Within r2SCAN meta-GGA, La$_2$PdCu$_4$Ge$_3$ [P$\bar{4}$m2, tetragonal] is found to have a resistivity times mean free path along worst axis of 28.3 ×10⁻¹⁶ Ω m².